Calculated properties

Calculations on K2TiTaO6 (Fm-3m) with HSE yield a lowest zone-centre optic mode frequency (negative when imaginary) of -46.96 cm^-1. With PET-OMat-S (machine-learned potential), we obtain for Al5N4P (I-4m2) an elastic stiffness coefficient c44 of 114.0 GPa, a Hill-averaged Poisson ratio of 0.274, a Vickers hardness HV from an empirical formula of 12.60 GPa, an aggregate compressional wave velocity VP of 9.432 km s⁻¹, a polycrystalline transverse sound velocity of 5.260 km s⁻¹ and a θD from the mean sound velocity of 757.0 K.